Computed values

## Cs4GeO4 (space group P-1)
r²SCAN results
volume of the unit cell: 439.0 Å³
number of atoms in the cell: 18
volume per atom: 24.39 Å³

## ErOF (erbium oxyfluoride) (space group Pnma)
r²SCAN results
volume of the unit cell: 141.6 Å³
number of formula units Z: 4

## KHfTi2N4 (space group P21/m)
r²SCAN results
volume of the unit cell: 190.9 Å³
number of formula units Z: 2

## HfNb3C4 (space group P-3m1)
GGA-PBEsol results
volume of the unit cell (8 atoms): 90.16 Å³
volume per atom: 11.27 Å³